Computed values

With HSE06, we obtain for MgCrO4 (magnesium chromate(VI)) (space group Cmcm) a unit cell volume of 292.8 Å³ and a number of atoms in the cell of 24.
With PBE, we obtain for ReSc6Sb2 (space group P-62m) a unit cell volume (9 atoms) of 204.7 Å³.
Calculations on In2S3 (space group R-3m) with r2SCAN yield a unit cell volume (hexagonal axes, Z = 3) of 351.0 Å³ and a volume per atom of 23.40 Å³.
With PBE, we obtain for La2O2Se (space group P-3m1) a unit cell volume (5 atoms) of 104.8 Å³.
With r²SCAN+rVV10, we obtain for Al2CaP2 (space group P63/mmc) a unit cell volume of 211.9 Å³ and a number of atoms in the cell of 10.
Calculations on In2ZrLa5 (space group P4/mmm) with r²SCAN+rVV10 yield a unit cell volume (Z = 1) of 240.9 Å³.
Calculations on MgTeO4 (space group Cmcm) with PBEsol yield a unit cell volume of 318.2 Å³ and a number of formula units Z of 4.
With HSE06, we obtain for VTi3Zr2O2 (space group Imm2) a unit cell volume of 227.0 Å³ and a number of atoms in the cell of 16.
With r2SCAN, we obtain for Ru3Ba2O10 (space group C2/m) a unit cell volume (Z = 4) of 778.8 Å³.
Calculations on InRbP2Se6 (space group P312) with HSE06 yield a unit cell volume (Z = 1) of 330.4 Å³.
With r2SCAN, we obtain for antiperovskite SnBa3O a unit cell volume of 163.6 Å³, a number of formula units Z of 1 and a volume per atom of 32.71 Å³.
Calculations on orthorhombic scandium tungstate with r2SCAN yield a unit cell volume (68 atoms) of 1250 Å³.
Calculations on Bi2AuK5 (space group R-3m) with HSE06 yield a unit cell volume (hexagonal axes, 24 atoms) of 940.5 Å³ and a volume per atom of 39.19 Å³.
With PBE, we obtain for HfCs2O3 (space group Cmcm) a unit cell volume of 533.3 Å³, a number of formula units Z of 4 and a volume per atom of 22.22 Å³.
Calculations on ZnMg3Se2Te2 (space group R3m) with HSE06 yield a unit cell volume (hexagonal axes, 24 atoms) of 691.3 Å³.
With HSE06, we obtain for Ru3V2 (space group I4/mmm) a unit cell volume of 134.0 Å³ and a number of formula units Z of 2.